formula	space group	theory	largest site-resolved magnetic moment [μB]	magnetization [T]	magnitude of the spin polarisation P at the Fermi energy [%]	ferromagnetic stabilization energy relative to the lowest competing magnetic order [meV per magnetic atom]
Fe5Co24	I-43m	r2SCAN meta-GGA	3.14	2.11	73	41